Calculated properties

crystal, symmetry, system, functional, remark, result
BiSbTe3, R-3m, random alloy, r²SCAN+rVV10, -, mixing energy 1.6 meV/atom; mixing enthalpy interaction parameter 0.016 eV per shared site; density ρ 6.98 g/cm³; volume in excess of the Vegard's law prediction 0.0 %
cubic lanthanum palladium silicide LaPd4Si12, "Im-3, No. 204", -, r2SCAN, -, quadrupole asymmetry parameter for silicon 0.54
triclinic MgCrV(PO4)2F2, "P-1, No. 2", -, r²SCAN+U, -, average volume per atom 11.6 A^3/atom
rhombohedral titanium niobium carbide TiNb3C3, "R3m, No. 160", -, PET-MAD-S 1.6 (machine-learned potential), -, average volume per atom 12.4 A^3/atom
tetragonal tantalum cobalt boride Ta2CoB2, "P4/mbm, No. 127", -, PBEsol, -, ΔH_f -0.70 eV atom⁻¹
cubic gallium aluminum arsenide GaAl3As4, "P-43m, No. 215", arsenic antisite on the aluminum site (As_Al), r²SCAN with HSE06 band edges, -, number of unpaired electrons per defect of charge +2 0.00; number of unpaired electrons per defect of charge +1 1; number of unpaired electrons per defect of charge 0 0.00
tetragonal Sc-Co-Al compound ScCoAl5, "P4/mmm, No. 123", at 600 K, r2SCAN, "metallic, and in good metals electrons carry most of the heat; by r2SCAN, their part is 68 W/(m K) at 300 K; the lattice part leaves out scattering by electrons, so may be too high", lattice thermal conductivity along the a axis 6.4 W m-1 K-1; b-axis lattice thermal conductivity 6.4 W m-1 K-1; lattice thermal conductivity κ_l in the c direction 5.3 W m-1 K-1
In2Te3, I41md, "Sb on Te's site, site 8b at 0 0.24 0.23, in the growth that favours it most", r²SCAN+rVV10 with HSE06 band edges, -, defect formation energy at the valence band maximum (q = +1) 1.20 eV; defect formation energy at the valence band maximum (q = 0) 1.57 eV; defect formation energy at the valence band maximum (q = -1) 2.15 eV
tetragonal tin telluride Sn3Te, "P4/mmm, No. 123", -, r²SCAN+rVV10, -, calculated energy gap 0.00 eV
trigonal Ca-Y-Ag compound CaY2Ag3, "P-3m1, No. 164", -, r2SCAN, -, nearest-neighbour Y–Ag distance 3.08 Å; nearest-neighbour Ca–Ag distance 3.14 Å
Y3Rh2Au3, P-62m, -, r2SCAN, -, "Drude plasma frequency calculated with r2SCAN 3.80 eV; line resistivity at 8 nm linewidth and 300 K (square cross-section, r2SCAN) 34.6 micro-ohm cm; Ziman resistivity ρ_e-ph at T = 77 K (r²SCAN) 5.97 micro-ohm cm; Drude mean free time of electrons at 300 K from the r2SCAN functional 11.6 fs; r2SCAN phonon-limited TCR at 300 K 0.345 % per K; ratio of the largest to the smallest principal resistivity calculated with r2SCAN 1.44"
scheelite CaCrO4, -, -, r2SCAN, -, F_vib(50 K) 74 meV/atom; F_vib(100 K) 73 meV/atom; F_vib(200 K) 64 meV/atom; F_vib(298 K) 47 meV/atom; F_vib(600 K) -37 meV/atom; F_vib(1000 K) -204 meV/atom
monoclinic Mg3Sc2SiO8, "Cm, No. 8", -, r2SCAN, -, ΔH_f -3.28 eV atom⁻¹
Ca2MgO3, P-3m1, -, HSE06, -, calculated energy gap 5.73 eV
tetragonal Gd-Ni-In compound Gd2Ni2In, "P4/mbm, No. 127", -, LDA+U+SOC, -, DOS within ~0.2 eV of E_F 0.668 states/eV per atom; max. atomic spin moment m_s 6.888 Bohr magnetons; largest absolute orbital contribution to an atom's magnetic moment 0.012 Bohr magnetons
ZnInGaO4, R3m, "As on O's site, site 3a at 0 0 0.36, in the growth that favours it most", r²SCAN with HSE06 band edges, further charges may be stable, defect formation energy at the valence band maximum (q = +3) -2.07 eV; defect formation energy at the valence band maximum (q = 0) 3.81 eV; defect formation energy at the valence band maximum (q = -1) 6.44 eV
WRuAl2, Ama2, -, r²SCAN+D3(BJ)-ATM, -, average volume per atom 14.4 A^3/atom
(B2O3)0.468(SiO2)0.387(Y2O3)0.145 glass, -, -, r²SCAN+rVV10, a learned potential made the glass, 300 K min. thermal conductivity (Cahill-Pohl) 1.1 W m-1 K-1; high-temperature k_min from the Cahill model 1.2 W m-1 K-1; longitudinal sound velocity v_l 5.43 km/s; S-wave velocity 3.11 km/s
tetragonal magnesium indium chromium fluoride MgIn2CrF6, "I4/mmm, No. 139", -, r²SCAN+U, -, DOS effective mass m_d* of the conduction band 0.35 m_e; conduction-band effective DOS at 300 K 5.1e+18 cm^-3; energy offset of the next same-spin conduction band 1.29 eV; spin splitting between the conduction band edges 0.45 eV; effective mass of a hole (m*_h) 10 m_e; density-of-states mass m_d* for holes 9.5 m_e
Co2Si, Pnma, -, r2SCAN, -, average Co vibrational frequency ω_av 226 cm^-1; average Si vibrational frequency ω_av 322 cm^-1
tetragonal AgAl3As2Te2, "P-4m2, No. 115", -, r²SCAN+rVV10 and r²SCAN, -, ν of the strongest IR band 336 cm^-1; highest infrared intensity among the vibrational modes 1188 km/mol; infrared intensity sum 2159 km/mol; maximum polar-mode LO frequency ω_LO 381 cm^-1
monoclinic SrSnSiO5, "C2/c, No. 15", -, r2SCAN, -, stiffness matrix element C44 12.5 GPa; stiffness matrix element C55 80.5 GPa; stiffness matrix element C66 54.9 GPa; stiffness matrix element C15 42.5 GPa; stiffness matrix element C25 3.0 GPa; stiffness matrix element C35 -21.0 GPa
orthorhombic lithium yttrium titanium oxide LiYTi2O6, "Pmc21, No. 26", -, "MPB, on r²SCAN with the gap of HSE06", -, shortest wavelength with anomalous dispersion in a waveguide 625 nm
trigonal Hf5TiC2N4, "P-3m1, No. 164", "neutral hafnium monovacancy (V_Hf) (site 2 of 3), 36-atom cell", HSE06, -, DOS within ~0.4 eV of E_F 0.155 states/eV per atom
rhombohedral Ga6AlN6As, "R3m, No. 160", at 2 GPa, r2SCAN, -, lattice constant a 3.220 Å; lattice constant c 57.85 Å; density ρ 5.794 g/cm³; average nearest-neighbor distance 1.970 Å; avg. NN distance at the N site (4 neighbors) 1.955 Å
tetragonal potassium calcium cadmium antimonide K2CaCdSb2, "P-4m2, No. 115", antimony-121 Mössbauer spectra, r²SCAN+rVV10, -, isomer shift (IS) at the Sb site relative to InSb 0.75 mm/s; quadrupole coupling eQV_zz at the Sb site 11.48 mm/s; EFG V_zz (Sb) -26.2 ×10²¹ V/m²; quadrupole asymmetry parameter for antimony 0.69
2H-WSe2, -, hydrogen–vacancy complex (H_i–V_Se), HSE06, shallow levels aren't counted, upper limit of the stable charge-state range 1 e; minimum stable charge -1 e
Gd7YGa8O24, Cm, -, r2SCAN, the magnetic order is undecided, largest atom-resolved magnetic moment 6.86 Bohr magnetons; μ_0M 0.18 T; energy gain of the FM state over the most stable alternative spin configuration -2 meV per magnetic atom
hexagonal sodium scandium oxide NaScO2, "P63/mmc, No. 194", -, r2SCAN, -, "lowest ω_opt(Γ) (< 0 if imaginary) 71.20 cm^-1; orientationally averaged electronic relative permittivity ε_r,∞ 3.547; orientationally averaged refractive index in the long-wavelength limit 1.883; signed birefringence (n_ε − n_ω) -0.262"
monoclinic bismuth palladium oxide Bi4PdO7, "C2/m, No. 12", -, HSE06, -, calculated energy gap 1.39 eV
orthorhombic Sc-Ir-In compound Sc6Ir2In, "Immm, No. 71", iridium-193 Mössbauer spectra, r2SCAN, -, mean isomer shift δ with respect to metallic iridium 2.44 mm/s
wurtzite AlN, -, hydrogen–boron complex (H_i–B_Al), r2SCAN, -, (+/−) level relative to the valence band maximum 3.33 eV